Simulation summary

We ran vdW-DF-cx on ZrTa (P4/nmm) and found that its softest optical mode frequency at q = 0 (negative if unstable) is 102.0 cm-1.

We ran SevenNet-l3i5 (machine-learned potential) on Pt3AuInSn (P3m1) and found that its softest optical mode frequency at q = 0 (negative if unstable) is 41.65 cm-1.

We ran GGA-PBEsol on ScTiS (P4/nmm) and found that its softest optical mode frequency at q = 0 (negative if unstable) is 123.9 cm-1.

We ran DFT-LDA on cesium hexabromotungstate(V) (CsWBr6) (R-3m) (ε_biax = +3% in the (0001) plane) and found that its softest optical mode frequency at q = 0 (negative if unstable) is -31.06 cm-1.